| formula | symmetry | case | theory | result |
|---|---|---|---|---|
| ZrPdAu | I4mm | (110) face | PET-MAD | energy of the H$_{2}$ dissociation transition state, optimised and evaluated with a machine-learned interatomic potential 0.07 eV; adsorption energy of intact H$_{2}$ from a machine-learned potential, with geometries optimized by the same potential -0.39 eV; MLIP energy of adjacent coadsorbed H$_{2}$ fragments (MLIP-relaxed structures) -0.13 eV |
| Ca$_{3}$Mg$_{4}$Si$_{4}$ | Immm | (121) face | PET-MAD | energy of the H$_{2}$ dissociation transition state, optimised and evaluated with a machine-learned interatomic potential 0.26 eV; MLIP energy of adjacent coadsorbed H$_{2}$ fragments (MLIP-relaxed structures) -0.29 eV |